DFT results

antifluorite Rb2O in #225 by PET-MAD-S 1.6+D3(BJ) (machine-learned potential) → cell volume 301.7 Å³, number of atoms in the cell 12
zincblende MgSe by r2SCAN → cell volume (Z = 4) 210.3 Å³
AlSbSiO6 in P3 by r2SCAN → cell volume 625.3 Å³, number of atoms in the cell 54, volume per atom 11.58 Å³
Au4Ga in P21/m by r2SCAN → cell volume 173.7 Å³, number of atoms in the cell 10
LaYAl2 in #225 by PET-OMat-S (machine-learned potential) → cell volume (16 atoms) 406.6 Å³, volume per atom 25.41 Å³
La3Zn2Sn2 in #71 by r2SCAN → cell volume (Z = 2) 401.5 Å³
Ga3Al2AsP3Sb in #5 by PBEsol → cell volume 892.0 Å³, number of formula units Z 4, volume per atom 22.30 Å³
ordered Sc0.5Ga0.5N in #166 by LDA → cell volume (hexagonal axes, 24 atoms) 242.6 Å³, volume per atom 10.11 Å³
CaNiBi2 in #129 by r2SCAN+rVV10 → cell volume (8 atoms) 197.8 Å³, volume per atom 24.72 Å³
TeOF2 in #29 by SevenNet-0+D3(BJ) (machine-learned potential) → cell volume 258.4 Å³, number of formula units Z 4, volume per atom 16.15 Å³
ScBN2 in #12 by PET-OMAD-S (machine-learned potential) → cell volume 144.1 Å³, number of atoms in the cell 16, volume per atom 9.006 Å³
BaCu6P2 in #123 by r2SCAN → cell volume (Z = 1) 144.1 Å³
B20 NiSi in #198 by SevenNet-l3i5 (machine-learned potential) → cell volume (8 atoms) 91.75 Å³
LiSr2TeF3 in P4/nmm by r2SCAN → cell volume (14 atoms) 272.7 Å³, volume per atom 19.48 Å³
TlNi2S2 in #139 by r2SCAN → cell volume (Z = 2) 183.8 Å³
Tl2N2O3S3 in #6 by revPBE → cell volume (10 atoms) 236.4 Å³
AgO2 in #63 by PBE+D3(BJ) → cell volume (12 atoms) 143.6 Å³
Nb6SeS3 in #38 by GFN1-xTB (tight binding) (remark: doubtful: it relaxed to a cell whose proportions differ from the given one's by over 8%) → cell volume 333.9 Å³, number of formula units Z 2
SiC in #156 by r2SCAN → cell volume (Z = 5) 103.3 Å³
α-SnSe by LDA → cell volume (8 atoms) 201.2 Å³
BaCa3O12 in C2 by SevenNet-l3i5 (machine-learned potential) → cell volume 453.8 Å³, number of formula units Z 2
ZrWMoO7 in #8 by r2SCAN+rVV10 → cell volume (60 atoms) 817.8 Å³
W2FeB2 in #71 by MACE-MPA-0 (machine-learned potential) → cell volume 104.5 Å³, number of formula units Z 2
TiV5 in #164 by PET-OMat-S (machine-learned potential) → cell volume (Z = 1) 84.01 Å³, volume per atom 14.00 Å³
RbMoS2 in C2/c by r2SCAN+rVV10 → cell volume (Z = 4) 431.7 Å³
TiFePtGa in #216 by r2SCAN → cell volume 224.0 Å³, number of formula units Z 4, volume per atom 14.00 Å³
Mg4Ni3Ga2O10 in #5 by HSE06 → cell volume 362.9 Å³, number of formula units Z 2
Pt3Si in C2/m by r2SCAN → cell volume 238.2 Å³, number of formula units Z 4
Li2AuAgCd4 in R3m by PBE → cell volume (hexagonal axes) 450.7 Å³, number of atoms in the cell 24
cubic SrSnO3 in #221 by PBEsol → cell volume 67.12 Å³, number of formula units Z 1
Pt2CoPdNi4Si4 in Pmm2 by PBEsol → cell volume (12 atoms) 145.2 Å³
Cd4SnS5 in #44 by MACE-MPA-0+D3(BJ) (machine-learned potential) → cell volume (20 atoms) 537.3 Å³